Simulation summary

K2Na2SiO4 in C2/m | PET-OMat-S (machine-learned potential) | unit-cell volume (18 atoms): 257.7 Å³
ordered InSb0.125As0.875 in F-43m | r²SCAN+rVV10 | unit cell volume: 1851 Å³ | number of atoms in the cell: 64 | volume per atom: 28.92 Å³